SrLaTaVO6 (space group Pc) | r2SCAN+U with independent particles and r2SCAN+U's gap, where absorption reaches 1 per μm (remark: by direct transitions alone, 0.31 eV above the indirect gap) | photon energy at which absorption reaches 1 per μm: 1.77 eV
YKGeS4 (space group P2_1) | r2SCAN with independent particles and HSE06's gap, where absorption reaches 1 per μm (remark: by direct transitions alone, 0.17 eV above the indirect gap) | photon energy at which absorption reaches 1 per μm: 3.68 eV
orthorhombic perovskite CaHfO$_3$, gap: G0W0, wavelength: 589, thickness: 500 | r2SCAN with independent particles and G0W0's gap, where absorption reaches 1 per μm | photon energy at which absorption reaches 1 per μm: 7.02 eV
4H-ZnS (space group P6$_3$mc) | r2SCAN with independent particles and HSE06's gap, where absorption reaches 1 per μm | photon energy at which absorption reaches 1 per μm: 3.44 eV
orthorhombic Y2W3O12 (space group Pbcn) | r2SCAN with independent particles and HSE06's gap, where absorption reaches 1 per μm (remark: by direct transitions alone, 0.10 eV above the indirect gap) | photon energy at which absorption reaches 1 per μm: 6.27 eV